1. Ga3AlN4 in P-43m, interstitial Ga, in the growth that favours it most: r2SCAN with HSE06 band edges formation energy E$_{f}$ of the defect with charge 0 for a Fermi level at the top of the valence band 10.04 eV, formation energy E$_{f}$ of the defect with charge -1 for a Fermi level at the top of the valence band 13.39 eV
2. rhombohedral silver bismuth sulfide in R$\bar{3}$m, V$_{S}$ center, in the growth regime where the defect forms most readily: r2SCAN with HSE06 band edges (remark: further charges may be stable) formation energy E$_{f}$ of the defect with charge +2 for a Fermi level at the top of the valence band 0.15 eV, formation energy E$_{f}$ of the defect with charge +1 for a Fermi level at the top of the valence band 0.91 eV, formation energy E$_{f}$ of the defect with charge 0 for a Fermi level at the top of the valence band 1.25 eV
3. alpha-PbO2-type germanium dioxide, Li$_{i}$ center, in the growth regime where the defect forms most readily: r2SCAN with HSE06 band edges formation energy E$_{f}$ of the defect with charge 0 for a Fermi level at the top of the valence band 2.21 eV
4. tetragonal ordered AlSb$_{0.5}$As$_{0.5}$ in I$\bar{4}$2d, V$_{As}$ center, in the growth regime where the defect forms most readily: r2SCAN+rVV10 with HSE06 band edges formation energy E$_{f}$ of the defect with charge +1 for a Fermi level at the top of the valence band 2.12 eV, formation energy E$_{f}$ of the defect with charge 0 for a Fermi level at the top of the valence band 2.86 eV, formation energy E$_{f}$ of the defect with charge -1 for a Fermi level at the top of the valence band 3.64 eV, formation energy E$_{f}$ of the defect with charge -2 for a Fermi level at the top of the valence band 5.64 eV, formation energy E$_{f}$ of the defect with charge -3 for a Fermi level at the top of the valence band 7.71 eV
5. orthorhombic Ag$_{3}$SbSe$_{4}$ in Pmn2$_{1}$, Sb$_{Ag}$ center, 2a site, fractional coordinates 0, 0.16, 0, growth limit where the defect forms most readily: r2SCAN+rVV10 with HSE06 band edges (remark: further charges may be stable; From another starting structure this defect rearranged the whole cell, so a lower form exists, its energies are upper limits, and its levels may be wrong) formation energy E$_{f}$ of the defect with charge +2 for a Fermi level at the top of the valence band 0.52 eV, formation energy E$_{f}$ of the defect with charge +1 for a Fermi level at the top of the valence band 1.34 eV, formation energy E$_{f}$ of the defect with charge 0 for a Fermi level at the top of the valence band 2.20 eV
6. monoclinic AgLa$_{2}$P$_{2}$O in C2/m, V$_{P}$ center, 4i, frac. coords. 0.45 0 0.55, growth conditions minimizing the defect's E$_{form}$: r2SCAN with HSE06 band edges formation energy E$_{f}$ of the defect with charge +1 for a Fermi level at the top of the valence band 1.11 eV, formation energy E$_{f}$ of the defect with charge 0 for a Fermi level at the top of the valence band 1.68 eV
7. hexagonal cadmium selenide, Ag$_{Cd}$ center, in the growth regime where the defect forms most readily: r2SCAN+rVV10 with HSE06 band edges (remark: further charges may be stable) formation energy E$_{f}$ of the defect with charge 0 for a Fermi level at the top of the valence band 0.80 eV, formation energy E$_{f}$ of the defect with charge -1 for a Fermi level at the top of the valence band 1.44 eV
8. defect chalcopyrite Al$_{2}$CdTe$_{4}$, Si$_{Al}$ center, 2b site (0, 0, 0.5), under growth conditions most favorable to the defect: r2SCAN+rVV10 with HSE06 band edges formation energy E$_{f}$ of the defect with charge +1 for a Fermi level at the top of the valence band -0.59 eV, formation energy E$_{f}$ of the defect with charge 0 for a Fermi level at the top of the valence band 1.17 eV, formation energy E$_{f}$ of the defect with charge -1 for a Fermi level at the top of the valence band 3.15 eV
9. pyrochlore lanthanum hafnate in Fd$\bar{3}$m, Hf$_{i}$ center, in the growth regime where the defect forms most readily: r2SCAN with HSE06 band edges (remark: further charges may be stable) formation energy E$_{f}$ of the defect with charge -2 for a Fermi level at the top of the valence band 14.58 eV
10. ferroelectric orthorhombic hafnium oxide, P$_{O}$ center, 4a site, fractional coordinates 0.13, 0.43, 0.36, growth limit where the defect forms most readily: r2SCAN with HSE06 band edges (remark: further charges may be stable) formation energy E$_{f}$ of the defect with charge +3 for a Fermi level at the top of the valence band -4.23 eV, formation energy E$_{f}$ of the defect with charge +2 for a Fermi level at the top of the valence band -1.10 eV, formation energy E$_{f}$ of the defect with charge +1 for a Fermi level at the top of the valence band 1.25 eV, formation energy E$_{f}$ of the defect with charge 0 for a Fermi level at the top of the valence band 4.43 eV, formation energy E$_{f}$ of the defect with charge -1 for a Fermi level at the top of the valence band 7.68 eV
11. pyrite-type platinum diphosphide, Se$_{P}$ center, in the growth regime where the defect forms most readily: r2SCAN with HSE06 band edges (remark: further charges may be stable) formation energy E$_{f}$ of the defect with charge +1 for a Fermi level at the top of the valence band -0.22 eV, formation energy E$_{f}$ of the defect with charge 0 for a Fermi level at the top of the valence band 1.33 eV
12. orthorhombic ordered Mg$_{0.25}$Zn$_{0.75}$O in Pmn2$_{1}$, Cl$_{O}$ center, 2a site, fractional coordinates 0, 0.17, 0.62, growth limit where the defect forms most readily: r2SCAN with HSE06 band edges formation energy E$_{f}$ of the defect with charge +1 for a Fermi level at the top of the valence band -1.79 eV, formation energy E$_{f}$ of the defect with charge 0 for a Fermi level at the top of the valence band 1.36 eV
13. Janus SnSeS, Ni$_{Sn}$ center, in the growth regime where the defect forms most readily: r2SCAN+rVV10 with HSE06 band edges formation energy E$_{f}$ of the defect with charge +2 for a Fermi level at the top of the valence band 0.43 eV, formation energy E$_{f}$ of the defect with charge +1 for a Fermi level at the top of the valence band 0.83 eV, formation energy E$_{f}$ of the defect with charge 0 for a Fermi level at the top of the valence band 0.80 eV, formation energy E$_{f}$ of the defect with charge -1 for a Fermi level at the top of the valence band 2.06 eV
14. α-magnesium bismuthide, Te$_{Bi}$ center, in the growth regime where the defect forms most readily: r2SCAN+rVV10 with HSE06 band edges formation energy E$_{f}$ of the defect with charge +1 for a Fermi level at the top of the valence band 0.10 eV, formation energy E$_{f}$ of the defect with charge 0 for a Fermi level at the top of the valence band 0.34 eV
15. SrCa3Te4 in Cmmm, Te vacancy, site 4i at 0 0.25 0, in the growth that favours it most: r2SCAN+rVV10 with HSE06 band edges (remark: further charges may be stable) formation energy E$_{f}$ of the defect with charge +2 for a Fermi level at the top of the valence band -2.23 eV, formation energy E$_{f}$ of the defect with charge +1 for a Fermi level at the top of the valence band -1.17 eV, formation energy E$_{f}$ of the defect with charge 0 for a Fermi level at the top of the valence band 0.78 eV
16. monoclinic Ta$_{2}$O$_{9}$Te$_{2}$ in P2$_{1}$/c, Tb$_{Te}$ center, crystallographic site 4e at (0.46, 0.06, 0.83), synthesis conditions most favoring the defect: r2SCAN with HSE06 band edges formation energy E$_{f}$ of the defect with charge 0 for a Fermi level at the top of the valence band 3.02 eV, formation energy E$_{f}$ of the defect with charge -1 for a Fermi level at the top of the valence band 4.32 eV